| Formula | Symmetry | System | Theory | δ(Sn) relative to CaSnO<sub>3</sub> or SnO<sub>2</sub> [mm/s] | ΔE<sub>Q</sub>(Sn) [mm/s] | Sn-site V<sub>zz</sub> [×10²¹ V/m²] | EFG asymmetry parameter η at the Sn site |
|---|---|---|---|---|---|---|---|
| Nb<sub>6</sub>FeSn<sub>2</sub> | P-62m, hexagonal | 119Sn Mössbauer effect | r²SCAN | 1.62 | -0.91 | 10.9 | 0.00 |